crystal & space group & case & functional & result \\
\hline
YNiPtB2C & Cmme & 1 + 1 superlattice & MACE-MPA-0 (machine-learned potential) & V/N 11.9 Å³/atom \\
SrSnSiS₄ & P2₁/m & - & r2SCAN & main component Vzz of the EFG tensor at Si 1.73 ×10²¹ V/m²; asymmetry parameter η of the Si EFG tensor 0.91 \\